{"formula": "MgCo4P12O36", "sg": "P1, #1", "xc": "r2SCAN+U", "magnetic moment [μB per formula unit]": 0.00}
{"formula": "Gd2Bi2O7", "sg": "Fd-3m, #227", "xc": "r²SCAN", "magnetic moment [μB per formula unit]": 13.05}
{"formula": "Mg2Ir2Zn", "sg": "Immm", "xc": "r²SCAN", "remark": "the magnetic order is undecided", "magnetic moment [μB per formula unit]": 0.00}
{"formula": "Zn2Ni2O5", "sg": "C2/m, #12", "xc": "r2SCAN+U", "magnetic moment [μB per formula unit]": 0.00}
{"formula": "AuGaS2", "sg": "Fdd2", "xc": "r2SCANh", "magnetic moment [μB per formula unit]": 0.00}
{"formula": "GaICl4", "sg": "C2, #5", "xc": "rev-vdW-DF2", "magnetic moment [μB per formula unit]": 0.00}
{"formula": "Ca2VN3", "sg": "Cmc2_1, #36", "xc": "GGA-PBE", "magnetic moment [μB per formula unit]": 0.00}
{"formula": "Ni2Pd4AgAu3", "sg": "C2/m", "xc": "r2SCAN+rVV10", "remark": "the magnetic order is undecided", "magnetic moment [μB per formula unit]": 2.89}